Computed values

PBEsol run on CaZn2Cu4 (I4/mmm) finished: unit cell volume = 200.6 Å³, number of atoms in the cell = 14
r2SCAN+rVV10 run on C10H8F2O2 (P1) finished: volume of the unit cell = 396.4 Å³, number of atoms in the cell = 44, volume per atom = 9.010 Å³
r2SCAN+rVV10 run on Cu2CSe3 (C2, #5) finished: volume of the unit cell = 1367 Å³, number of atoms in the cell = 72, volume per atom = 18.99 Å³
PET-OMAD-S+D3(BJ) (machine-learned potential) run on C2H8N2 (P21/c, #14) finished: volume of the unit cell = 156.8 Å³, number of formula units Z = 2, volume per atom = 6.534 Å³
MS2 run on lacunar spinel V4GaSe8 (F-43m, #216) finished: unit cell volume = 1047 Å³, number of formula units Z = 4
MACE-MPA-0 (machine-learned potential) run on Co3Ge2 (P-6m2) finished: unit cell volume = 65.13 Å³, number of atoms in the cell = 5, volume per atom = 13.03 Å³
PBEsol run on potassium lutetium sulfide (KLuS2) (R-3m, #166) finished: conventional cell volume (hexagonal axes) = 288.5 Å³, number of atoms in the cell = 12
HSE06 run on lead cobalt manganese fluoride PbCoMnF6 (P312, #149) finished: cell volume (Z = 1) = 137.5 Å³, volume per atom = 15.28 Å³
PET-MAD-S 1.6 (machine-learned potential) run on La-Ga compound LaGa2 (I41/amd, #141) finished: conventional cell volume = 282.8 Å³, number of formula units Z = 4
HSE06 run on Mo3Ir2Ni (P-6m2) finished: cell volume V (6 atoms) = 84.40 Å³
r2SCAN run on AlCsSi3As4 (P2, #3) finished: volume of the unit cell = 515.5 Å³, number of formula units Z = 2
r2SCAN run on rhombohedral samarium oxyfluoride finished: unit cell volume (hexagonal axes) = 255.4 Å³, number of formula units Z = 6, volume per atom = 14.19 Å³
MACE-MPA-0 (machine-learned potential) run on zirconium niobium oxide ZrNbO4 (R-3m, #166) finished: unit cell volume (hexagonal axes, 18 atoms) = 197.9 Å³
HSE06 run on magnesium zinc oxide Mg4ZnO5 (Immm, #71) finished: cell volume = 187.6 Å³, number of formula units Z = 2
r2SCAN run on sodium nickel hydride NaNiH3 (Pm-3m, #221) finished: unit cell volume = 39.05 Å³, number of atoms in the cell = 5
HSE06 run on lutetium iron antimonide Lu3FeSb (Pm-3m, #221) finished: unit cell volume = 125.1 Å³, number of atoms in the cell = 5, volume per atom = 25.01 Å³
r2SCAN run on Ba4InTaO8 (Cmmm) finished: unit-cell volume (Z = 2) = 464.2 Å³
r2SCAN run on ordered Ba1.5Sr7.5Ni (R3m, #160) finished: volume of the conventional unit cell (hexagonal axes) = 3151 Å³, number of atoms in the cell = 60
PET-OMat-S (machine-learned potential) run on Mn-Pt compound Mn3Pt (P63/mmc, #194) finished: unit cell volume = 97.07 Å³, number of atoms in the cell = 8
PET-MAD-S 1.6 (machine-learned potential) run on AlBAs2 (R3m, #160) finished: conventional cell volume (hexagonal axes, 24 atoms) = 436.5 Å³, volume per atom = 18.19 Å³
vdW-DF2 run on RbInSe (Cmcm) finished: unit cell volume = 472.2 Å³, number of formula units Z = 4, volume per atom = 39.35 Å³
r2SCAN run on L21 MnFe2Si finished: unit cell volume = 172.8 Å³, number of formula units Z = 4
PBEsol run on lithium cadmium lead oxide Li2CdPbO4 (I-42m, #121) finished: volume of the conventional unit cell = 202.0 Å³, number of formula units Z = 2
PBE run on 4H-barium manganite (P63/mmc, #194) (remark: not the ground state) finished: cell volume (Z = 4) = 263.7 Å³
PBEsol run on Nb-Mo-Ni-Cu compound Nb3MoNi2Cu2 (P4mm, #99) finished: cell volume (Z = 1) = 113.3 Å³
PET-OMat-S (machine-learned potential) run on tantalum tungsten carbide TaW2C3 (Pm, #6) finished: unit cell volume = 65.27 Å³, number of formula units Z = 1
r2SCAN run on Y-Ni-In compound Y2Ni2In (Immm, #71) finished: volume of the unit cell = 199.4 Å³, number of atoms in the cell = 10
r2SCAN run on vanadium telluride VTe4 (P4/mcc, #124) finished: unit cell volume = 289.2 Å³, number of atoms in the cell = 10
vdW-DF3-opt2 run on ZrSnSe3Te (P3m1, #156) finished: conventional cell volume = 161.1 Å³, number of atoms in the cell = 6
r2SCAN run on lanthanum copper silicide La3Cu4Si4 (Immm, #71) finished: unit cell volume = 426.8 Å³, number of formula units Z = 2, volume per atom = 19.40 Å³
PET-OMat-S+D3(BJ) (machine-learned potential) run on hafnium zirconium sulfide Hf2ZrS6 (R-3, #148) finished: cell volume (hexagonal axes) = 583.3 Å³, number of atoms in the cell = 27, volume per atom = 21.60 Å³
rVV10 run on SnPbSeTe (P3m1, #156) finished: unit cell volume (Z = 2) = 301.8 Å³